Simulation summary

| formula | space group | theory | screening parameter [Å⁻¹] |
|---|---|---|---|
| B₁₀O₉N₄ | Amm2 | a fit to the RPA's screening (on r2SCAN's bands) | 1.31 |
| BiZn₂VO₆ | P1̄ | a fit to the RPA's screening (on r2SCAN's bands) | 1.37 |
| ZnCrO4 | Cmcm | a fit to the RPA's screening (on r2SCAN's bands) | 1.39 |
| huntite-type yttrium gallium borate | - | a fit to the RPA's screening (on r2SCAN's bands) | 1.48 |
| wollastonite (calcium metasilicate) | P1̄ | a fit to the RPA's screening (on r2SCAN's bands) | 1.41 |
| BaZrSe₂S | Pnma | a fit to the RPA's screening (on r2SCAN's bands) | 1.25 |
| PtGeS | Pca2₁ | a fit to the RPA's screening (on r2SCAN's bands) | 1.38 |